Calculated properties

We ran r²SCAN+U on FeO6SnSr2 [#123] and found that its plasma frequency is 2.15 eV, its rms Fermi velocity is 5.68 ×10⁵ m/s, its resistivity times mean free path is 61.8 ×10⁻¹⁶ Ω m², its lowest plasma frequency is 0.44 eV, its highest plasma frequency is 2.61 eV and its resistivity times mean free path along best axis is 41.9 ×10⁻¹⁶ Ω m².
We ran r2SCAN on In5Sc6Ti [#65] and found that its plasma frequency is 2.17 eV, its rms Fermi velocity is 2.66 ×10⁵ m/s, its resistivity times mean free path is 31.3 ×10⁻¹⁶ Ω m², its lowest plasma frequency is 1.98 eV, its highest plasma frequency is 2.50 eV and its resistivity times mean free path along best axis is 25.3 ×10⁻¹⁶ Ω m².
We ran r2SCAN on Ag2Ba3Ge2 [#12] and found that its plasma frequency is 2.33 eV, its rms Fermi velocity is 3.16 ×10⁵ m/s, its resistivity times mean free path is 31.4 ×10⁻¹⁶ Ω m², its lowest plasma frequency is 1.15 eV, its highest plasma frequency is 2.96 eV and its resistivity times mean free path along best axis is 21.2 ×10⁻¹⁶ Ω m².
We ran r2SCAN on CoGaGeRu [#216] and found that its plasma frequency is 4.78 eV, its rms Fermi velocity is 6.03 ×10⁵ m/s and its resistivity times mean free path is 15.1 ×10⁻¹⁶ Ω m².